We ran PBEsol+DMFT on TaPdSi (P-62m) and found that its electronic specific-heat coefficient γ is 7.686 mJ/(mol K²). When hexagonal Ti6NiAs2 (P-62m, hexagonal) is calculated with r2SCAN, the distance to the convex hull is 0.0 meV per atom, the crystal binding energy relative to isolated atoms is 5.02 eV per atom, the density of states at the Fermi level is 0.80 per eV per atom, the γ_band is 17.01 mJ/(mol K²) and the theoretical density is 5.89 g/cm3. We ran r2SCAN on monoclinic Y4GaSe2S (P2/m, monoclinic) and found that its distance to the convex hull is 22 meV per atom, its crystal binding energy relative to isolated atoms is 5.21 eV per atom, its density of states at the Fermi level is 0.39 per eV per atom, its γ_band is 7.28 mJ/(mol K²) and its theoretical density is 5.35 g/cm3. When hexagonal La6PtIn2 (P-62m, hexagonal) is calculated with r2SCAN, the distance to the convex hull is 26 meV per atom, the crystal binding energy relative to isolated atoms is 4.40 eV per atom, the density of states at the Fermi level is 0.86 per eV per atom, the γ_band is 18.27 mJ/(mol K²), the theoretical density is 7.16 g/cm3 and the E_form (SOC) is -0.612 eV per atom. When LaCoRhSn2 (P4/nmm) is calculated with r2SCAN, the distance to the convex hull is 124 meV per atom, the crystal binding energy relative to isolated atoms is 4.68 eV per atom, the density of states at the Fermi level is 0.52 per eV per atom, the γ_band is 6.10 mJ/(mol K²), the theoretical density is 8.48 g/cm3 and the E_form (SOC) is -0.551 eV per atom. When thiospinel CuTi2S4 (Fd-3m) is calculated with r2SCAN, the constant-volume heat capacity at 50 K is 30.8 J/(mol K), the constant-volume heat capacity at 100 K is 84.0 J/(mol K), the constant-volume heat capacity at 200 K is 137.9 J/(mol K), the constant-volume heat capacity at 298 K is 156.1 J/(mol K), the constant-volume heat capacity at 600 K is 169.4 J/(mol K) and the constant-volume heat capacity at 1000 K is 172.9 J/(mol K). We ran r2SCAN on tetragonal Sr2Pt4Si2As (I-4m2, tetragonal) and found that its distance to the convex hull is 60 meV per atom, its crystal binding energy relative to isolated atoms is 5.25 eV per atom, its density of states at the Fermi level is 0.33 per eV per atom, its γ_band is 7.02 mJ/(mol K²), its theoretical density is 10.09 g/cm3 and its E_form (SOC) is -0.937 eV per atom. We ran PBEsol+DMFT on tetragonal Nb4Sn3 (I4/mmm, tetragonal) and found that its electronic specific-heat coefficient γ is 17.542 mJ/(mol K²). We ran r2SCAN on SrCaGaGeN (P21/m) and found that its constant-volume heat capacity at 50 K is 33.5 J/(mol K), its constant-volume heat capacity at 100 K is 72.0 J/(mol K), its constant-volume heat capacity at 200 K is 102.5 J/(mol K), its constant-volume heat capacity at 298 K is 112.5 J/(mol K), its constant-volume heat capacity at 600 K is 121.5 J/(mol K) and its constant-volume heat capacity at 1000 K is 123.5 J/(mol K). When orthorhombic Sr12Au5In (Immm, orthorhombic) is calculated with r2SCAN, the distance to the convex hull is 45 meV per atom, the crystal binding energy relative to isolated atoms is 2.81 eV per atom, the density of states at the Fermi level is 0.75 per eV per atom, the γ_band is 31.9 mJ/(mol K²), the theoretical density is 5.44 g/cm3 and the E_form (SOC) is -0.530 eV per atom. We ran r2SCAN+rVV10 on monoclinic Ca4GeI5 (C2/m, monoclinic) and found that its distance to the convex hull is 70 meV per atom, its crystal binding energy relative to isolated atoms is 3.53 eV per atom, its density of states at the Fermi level is 0.49 per eV per atom, its γ_band is 11.6 mJ/(mol K²), its theoretical density is 3.98 g/cm3 and its E_form (SOC) is -1.503 eV per atom. We ran r2SCAN+U on tetragonal AlCrMoO6 (P42nm, tetragonal) and found that its phonon entropy at 50 K is 2.7 J/(mol K), its phonon entropy at 100 K is 18.9 J/(mol K), its phonon entropy at 200 K is 71.1 J/(mol K), its phonon entropy at 298 K is 126.0 J/(mol K), its phonon entropy at 600 K is 253.8 J/(mol K) and its phonon entropy at 1000 K is 361.8 J/(mol K). We ran r2SCAN on tetragonal PdB2O4 (I-42d, tetragonal) and found that its phonon entropy at 50 K is 2.1 J/(mol K), its phonon entropy at 100 K is 11.9 J/(mol K), its phonon entropy at 200 K is 40.6 J/(mol K), its phonon entropy at 298 K is 70.7 J/(mol K), its phonon entropy at 600 K is 153.3 J/(mol K) and its phonon entropy at 1000 K is 231.0 J/(mol K). When monoclinic Hf2CoGe2 (C2/m, monoclinic) is calculated with PET-OMat, by thermodynamic integration, the melting temperature from a universal interatomic potential is 1667 K, the heat of fusion by a universal potential is 135.5 kJ/mol and the volume change on fusion calculated with a universal interatomic potential is 6.2 %. In the lab, Mn3ZnC (Pm-3m) shows a heat capacity of 140.2 J/(mol K) (302 K). When Mn3ZnC (Pm-3m) is calculated with r2SCAN, the constant-volume heat capacity at 50 K is 24.0 J/(mol K), the constant-volume heat capacity at 100 K is 61.5 J/(mol K), the constant-volume heat capacity at 200 K is 92.0 J/(mol K), the constant-volume heat capacity at 298 K is 105.0 J/(mol K), the constant-volume heat capacity at 600 K is 118.5 J/(mol K) and the constant-volume heat capacity at 1000 K is 122.5 J/(mol K). When trigonal LiGdCu2As2 (P-3m1, trigonal) is calculated with r2SCAN, the distance to the convex hull is 0.0 meV per atom, the crystal binding energy relative to isolated atoms is 4.00 eV per atom, the density of states at the Fermi level is 0.04 per eV per atom, the γ_band is 0.60 mJ/(mol K²) and the theoretical density is 7.37 g/cm3. When CaMgPt (P-62m) is calculated with r2SCAN, the distance to the convex hull is 10 meV per atom, the crystal binding energy relative to isolated atoms is 4.02 eV per atom, the density of states at the Fermi level is 0.33 per eV per atom, the γ_band is 2.37 mJ/(mol K²), the theoretical density is 6.66 g/cm3 and the E_form (SOC) is -0.827 eV per atom. We ran PBEsol on tetragonal B2AsP (P-4m2, tetragonal) and found that its frequency of the lowest Γ-point optical mode (negative values denote imaginary frequencies) is 245.0 cm-1, its average linear thermal expansion coefficient at 300 K is 3.371 ppm/°C, its linear thermal expansion coefficient perpendicular to the c axis at 300 K is 3.297 ppm/°C, its CTE ∥ c at 300 K is 3.519 ppm/°C, its Grüneisen constant γ at 300 K is 0.742 and its C_p(300 K) is 63.96 J/(mol K). We ran r2SCAN on Ba3P4O13 (P-1) and found that its phonon entropy at 50 K is 48 J/(mol K), its phonon entropy at 100 K is 136 J/(mol K), its phonon entropy at 200 K is 288 J/(mol K), its phonon entropy at 298 K is 410 J/(mol K), its phonon entropy at 600 K is 680 J/(mol K) and its phonon entropy at 1000 K is 912 J/(mol K). When Be3N2 (α, Ia-3) is measured, the standard entropy is 34.129 J/(mol K) (single crystal, 298.15 K, low-temperature calorimetry). We ran PET-OMAD-S (machine-learned potential) on hexagonal Be3N2 and found that its absolute entropy at 298.15 K is 41.250 J/(mol K). In the lab, Fe0.3333TiS2 (alloy) shows a Sommerfeld coefficient of 30 mJ/(mol K²). We ran r2SCAN on trigonal FeTi3S6 (P-31c, trigonal) and found that its distance to the convex hull is 52 meV per atom, its crystal binding energy relative to isolated atoms is 4.99 eV per atom, its density of states at the Fermi level is 0.12 per eV per atom, its γ_band is 2.8 mJ/(mol K²) and its theoretical density is 3.61 g/cm3. When monoclinic LaCeTh2N4 (P2/m, monoclinic) is calculated with r2SCAN, the distance to the convex hull is 6 meV per atom, the crystal binding energy relative to isolated atoms is 6.58 eV per atom, the density of states at the Fermi level is 0.41 per eV per atom, the γ_band is 7.68 mJ/(mol K²), the theoretical density is 9.45 g/cm3 and the E_form (SOC) is -1.710 eV per atom. We ran r2SCAN on monoclinic Sr2Pt6SiSb (C2/m, monoclinic) and found that its distance to the convex hull is 81 meV per atom, its crystal binding energy relative to isolated atoms is 5.28 eV per atom, its density of states at the Fermi level is 0.36 per eV per atom, its γ_band is 8.6 mJ/(mol K²), its theoretical density is 11.49 g/cm3 and its E_form (SOC) is -0.744 eV per atom. When hexagonal Ti2AgNiAl2 (P-6m2, hexagonal) is calculated with PBEsol+DMFT, the electronic specific-heat coefficient γ is 16.962 mJ/(mol K²).